Hf$_{4}$Cu$_{2}$Zn$_{5}$ (P2/m) was studied in r²SCAN, where its permittivity at 633 nm (ε1) equals -6.1 and its permittivity at 633 nm (ε2) equals 18.
PtCu$_{2}$Al$_{6}$ (Immm) was studied in r²SCAN, where its permittivity at 633 nm (ε1) equals -9.1 and its permittivity at 633 nm (ε2) equals 3.9.
Within r²SCAN, RuIrCuSi (F$\bar{4}$3m) is found to have a permittivity at 633 nm (ε1) of 0.16 and a permittivity at 633 nm (ε2) of 12.
LaAgZn$_{2}$ (Cmcm) was studied in r²SCAN, where its permittivity at 633 nm (ε1) equals -9.4 and its permittivity at 633 nm (ε2) equals 22.
CaPdCuSi$_{2}$ (I$\bar{4}$m2) was studied in r²SCAN, where its permittivity at 633 nm (ε1) equals -7.8 and its permittivity at 633 nm (ε2) equals 10.
Within r²SCAN, HfRuPtZn (F-43m) is found to have a permittivity at 633 nm (ε1) of -1.2 and a permittivity at 633 nm (ε2) of 15.
Mg$_{8}$CuZn$_{2}$ (C2/m) was studied in r²SCAN, where its permittivity at 633 nm (ε1) equals -30 and its permittivity at 633 nm (ε2) equals 21.
Eu$_{3}$Pd$_{2}$ (R$\bar{3}$) was studied in r²SCAN, where its permittivity at 633 nm (ε1) equals -2.6 and its permittivity at 633 nm (ε2) equals 15.
Within r2SCAN+rVV10, C$_{8}$H$_{7}$Cl$_{4}$N$_{2}$O$_{2}$ (P2$_{1}$/m) is found to have a permittivity at 633 nm (ε1) of 4.0 and a permittivity at 633 nm (ε2) of 0.03.
Within r²SCAN, W$_{2}$Pd$_{3}$Pt (Pmm2) is found to have a permittivity at 633 nm (ε1) of 6.1 and a permittivity at 633 nm (ε2) of 28.
Within r²SCAN, Sc$_{3}$Ru$_{2}$Cu (P4/mmm) is found to have a permittivity at 633 nm (ε1) of 2.9 and a permittivity at 633 nm (ε2) of 13.
Within r²SCAN, MgAgZn (Immm) is found to have a permittivity at 633 nm (ε1) of -15 and a permittivity at 633 nm (ε2) of 14.
Within r²SCAN, Sc$_{4}$Ir$_{7}$Si$_{6}$ (Im$\bar{3}$m) is found to have a permittivity at 633 nm (ε1) of 23 and a permittivity at 633 nm (ε2) of 12.
Ca$_{2}$Ni$_{3}$RhGa$_{4}$ (P$\bar{4}$m2) was studied in r²SCAN, where its permittivity at 633 nm (ε1) equals -11 and its permittivity at 633 nm (ε2) equals 16.
Sr$_{3}$Si$_{5}$ (Cmcm) was studied in r²SCAN, where its permittivity at 633 nm (ε1) equals 6.8 and its permittivity at 633 nm (ε2) equals 10.
La$_{2}$ScRh$_{3}$As$_{4}$ (P$\bar{4}$m2) was studied in r²SCAN, where its permittivity at 633 nm (ε1) equals 5.6 and its permittivity at 633 nm (ε2) equals 12.